Calculated properties

compound  space group  functional  result
intermetallic BaIrGa₂  No. 63  DFT-r2SCAN  unit cell volume 372.8 Å³; number of formula units Z 4
Ca2CuZn4Ge3  P-4m2  PET-OMAD-S (machine-learned potential)  conventional cell volume (10 atoms) 178.4 Å³; volume per atom 17.84 Å³